First-principles data

crystal  symmetry  system  method  result  expt.
yttrium iron iridium oxide (Y2FeIrO7)  Imma, orthorhombic  -  r²SCAN+U  mean Bader charge (Y) 2.26 e; mean Bader charge (Fe) 1.96 e; mean Bader charge (Ir) 2.06 e; mean Bader charge (O) -1.22 e  -
CaMoO4 (calcium molybdenum oxide)  C2/m, monoclinic  -  r²SCAN  energy above hull 70 meV/atom; cohesive energy 5.86 eV/atom; density 3.31 g/cm³  CaMoO4 (tetragonal, I41/a): density = 4.35 g/cm³ (298 K)
titanium manganese nickel silicide (Ti2MnNiSi2)  P21/m, monoclinic  double counting: fixed, bands: pbesol, kelvin: 600  PBEsol+DMFT at 600 K with a fixed double counting  magnetic ions' share of the states at the poorer edge of the gap by DMFT, taken as 0 if there is no gap or a wide band sets it 0.00 %  -
MgPd5P  P4/mmm  -  r²SCAN  plasma energy (a) 3.9 eV; plasma energy (c) 4.7 eV  -